DFT results

| crystal | symmetry | case | method | result |
|---|---|---|---|---|
| Ca3GeO | Imma, no. 74 | keeping the Ca3SiO lattice | DFT (PBEsol) | highest Γ-point phonon frequency of the simulation cell 386.2 cm-1 |
| ScGe2SbS5 | Cm, no. 8 | - | r2SCAN meta-GGA | highest Γ-point phonon frequency of the simulation cell 309.4 cm-1 |
| CuGaSeTe | I212121 | - | SevenNet-l3i5 (machine-learned potential) | highest Γ-point phonon frequency of the simulation cell 211.2 cm-1 |
| Pb2CdSeSTe | Cm | - | MACE-MPA-0 (machine-learned potential) | highest Γ-point phonon frequency of the simulation cell 204.3 cm-1; mixing enthalpy with respect to P3m1 Pb2CdSe2Te and P3m1 Pb2CdS2Te 0.645 meV per atom |
| Ti2MoNi | Cmmm | - | PET-OMat-S (machine-learned potential) | highest Γ-point phonon frequency of the simulation cell 295.2 cm-1 |
| Co4Sb3AsS4 | P1 | - | HSE06 hybrid DFT | highest Γ-point phonon frequency of the simulation cell 396.2 cm-1; mixing enthalpy with respect to Pca21 CoAsS and Pca21 CoSbS 18.21 meV per atom |
| Si2SO3 | C2 | - | DFT (PBEsol) | highest Γ-point phonon frequency of the simulation cell 1048 cm-1; mixing enthalpy with respect to I-42d SiS2 and I-42d SiO2 62.68 meV per atom |
| HfSnS4 | P2/m, no. 10 | - | r2SCAN+D3(BJ) | highest Γ-point phonon frequency of the simulation cell 339.2 cm-1; mixing enthalpy with respect to P-3m1 HfS2 and P-3m1 SnS2 59.96 meV per atom |
| beta-NaFeO2-type ZnGeN2 | - | - | r2SCAN meta-GGA | highest Γ-point phonon frequency of the simulation cell 785.1 cm-1 |
| Ag2ZnGeSeS3 | Cm, no. 8 | - | r2SCAN meta-GGA | highest Γ-point phonon frequency of the simulation cell 366.9 cm-1; mixing enthalpy with respect to I-42m Ag2ZnGeS4 and I-42m Ag2ZnGeSe4 1.736 meV per atom |
| La4Au2Zn3Ag3 | Fmm2, no. 42 | - | MACE-MPA-0 (machine-learned potential) | highest Γ-point phonon frequency of the simulation cell 141.4 cm-1 |